Ta2Nb2TiMoN6 [No. 174] by PBEsol -> volume of the conventional unit cell 130.7 Å³, number of atoms in the cell 12, volume per atom 10.89 Å³
ordered Ba0.5Sr0.5HfS3 [No. 187] by MACE-MPA-0 (machine-learned potential) -> volume of the conventional unit cell 256.1 Å³, number of atoms in the cell 10
δ′-Ti2N by PBE -> volume of the conventional unit cell 152.9 Å³, number of atoms in the cell 12
LaNiZnSi [No. 65] by SevenNet-0 (machine-learned potential) -> volume of the conventional unit cell 306.8 Å³, number of formula units Z 4
Ga3RhO6 [R-3] by r²SCAN -> volume of the conventional unit cell (hexagonal axes, 60 atoms) 594.6 Å³
Sr2CoGa2O7 [No. 113] by HSE06 -> volume of the conventional unit cell 353.3 Å³, number of formula units Z 2
Ag2P3O9 [No. 193] by r²SCAN -> volume of the conventional unit cell 369.3 Å³, number of atoms in the cell 28, volume per atom 13.19 Å³
Al2S3 [No. 167] by PBEsol -> volume of the conventional unit cell (hexagonal axes, Z = 6) 512.2 Å³
Sr4BaO5 [I4/mmm] by r²SCAN -> volume of the conventional unit cell 361.6 Å³, number of formula units Z 2, volume per atom 18.08 Å³
Ti2Pd [No. 129] by r2SCAN+D3(BJ)-ATM+SOC -> volume of the conventional unit cell (6 atoms) 96.45 Å³
BaCdTl [No. 194] by r²SCAN -> volume of the conventional unit cell (Z = 4) 402.1 Å³
PbB2S3F2 [P31m] by BEEF-vdW -> volume of the conventional unit cell (8 atoms) 144.4 Å³